YGa2 in P6/mmm / MS2 / cell volume V (Z = 1) 61.29 Å³ / volume per atom 20.43 Å³
CsMgSb in P6_3/mmc / r²SCAN / cell volume V 247.3 Å³ / number of atoms in the cell 6
TmGaO3 in P-3c1 / r²SCAN / cell volume V (Z = 6) 355.2 Å³
Ti3Mo3Al2C4 in P-3m1 / PET-OMat-S (machine-learned potential) / cell volume V (Z = 1) 150.7 Å³